Calculated properties

Q: What does r2SCAN give for cubic titanium tungsten carbide (Ti<sub>3</sub>WC<sub>4</sub>) (space group Pm-3m)?
A: The calculated bandgap is 0.00 eV.

Q: What does HSE06 give for LiBaTeF (space group P4/nmm)?
A: The calculated bandgap is 3.39 eV.